| compound | space group | theory | energy above the ground-state hull [meV per atom] | cohesive energy (E_coh) [eV/atom] | total density of states (TDOS) at E_F [per eV per atom] | bare Sommerfeld coefficient [mJ/(mol K²)] | volumetric mass density [g/cm^3] | formation energy with SOC [eV/atom] |
|---|---|---|---|---|---|---|---|---|
| CoRhPt | C2/m, #12 | r2SCAN | 24 | 5.35 | 0.73 | 5.16 | 14.57 | -0.063 |